Simulation summary

With SevenNet-0 (machine-learned potential), we obtain for Mo2TiSe6 (C2/m, no. 12) (remark: doubtful: it includes the strain energy of another functional's geometry) an enthalpy of formation of -0.8 eV per atom.

With r²SCAN+rVV10, we obtain for ZnHf4S8 (F-43m, no. 216) an enthalpy of formation of -1.7 eV per atom.

Calculations on ordered In0.4Ga0.4Al0.2P (R3m, no. 160) with PET-MAD-S 1.6 (machine-learned potential) yield an enthalpy of formation of -0.5 eV per atom.

Calculations on Ti2RuCoSb2 (R3m, no. 160) with r²SCAN yield an enthalpy of formation of -0.6 eV per atom.

Calculations on Ba5Au2O8 (I4/mmm, no. 139) with WC yield an enthalpy of formation of -2.1 eV per atom.

With r²SCAN, we obtain for fluorite-type CoSi2 (Fm-3m, no. 225) an enthalpy of formation of -0.4 eV per atom. Experimentally, it has a formation enthalpy of -103 kJ/mol, or -0.357 eV/atom.

With PBEsol, we obtain for VMnF6 (R-3, no. 148) (remark: not the ground state) an enthalpy of formation of -2.6 eV per atom.

With PBEsol, we obtain for RuAl3 (P42/mnm, no. 136) an enthalpy of formation of -0.5 eV per atom.

With r²SCAN, we obtain for HfO2 (Pbcn) an enthalpy of formation of -3.8 eV per atom. In experiments on HfO2 (monoclinic, P21/c), the formation enthalpy is -1144 kJ/mol.

Calculations on Zr2IrZn16 (R3m, no. 160) with r²SCAN yield an enthalpy of formation of -0.2 eV per atom.

With PET-OMat-S (machine-learned potential), we obtain for ordered Sr0.25Ca0.75Mg (P4/mmm, no. 123) an enthalpy of formation of -0.1 eV per atom.

Calculations on ordered Zn2Se0.5S0.5Po (I-4, no. 82) with PET-MAD-S 1.6+D3(BJ) (machine-learned potential) yield an enthalpy of formation of -0.6 eV per atom.

With r²SCAN, we obtain for TiVPbC (P-3m1) an enthalpy of formation of -0.5 eV per atom.

Calculations on beta-BaZr(PO4)2 with r²SCAN yield an enthalpy of formation of -3.1 eV per atom.

With r²SCAN+rVV10, we obtain for a disordered solid solution of Pt0.952W0.048Se2 (P-3m1, no. 164) an enthalpy of formation of -0.4 eV per atom.

With r²SCAN+rVV10, we obtain for C8H10K2O10 (P21/c, no. 14) an enthalpy of formation of -1.0 eV per atom.

With HSE06, we obtain for ordered Zr0.5Ti0.5SnTe4 (Cm, no. 8) (remark: doubtful: it includes the strain energy of another functional's geometry) an enthalpy of formation of -0.6 eV per atom.

With HSE06, we obtain for ZrAg2Au (I4/mmm) an enthalpy of formation of -0.1 eV per atom.

Calculations on WZn3As4 (P-1, no. 2) with r²SCAN+rVV10 yield an enthalpy of formation of -0.1 eV per atom.

Calculations on Cu3AmS3 (P-31m, no. 162) with r²SCAN yield an enthalpy of formation of -0.9 eV per atom.

Calculations on GaAl2B2As5 (R3m, no. 160) with r²SCAN yield an enthalpy of formation of -0.2 eV per atom.

With r²SCAN+rVV10, we obtain for NiNb8Si2Te8 (I222) an enthalpy of formation of -0.7 eV per atom.

With r²SCAN, we obtain for BaIr4Ga6 (P-6m2, no. 187) an enthalpy of formation of -0.5 eV per atom.

Calculations on C2N2S3 (Pnma, no. 62) with LDA (remark: doubtful: it includes the strain energy of another functional's geometry) yield an enthalpy of formation of 0.4 eV per atom.